Mo-W-Au compound MoWAu10 (C2/m, No. 12) by r2SCAN meta-GGA → mean distance from W to its 12 nearest neighbours 2.889 Å, mean distance from Mo to its 12 nearest neighbours 2.912 Å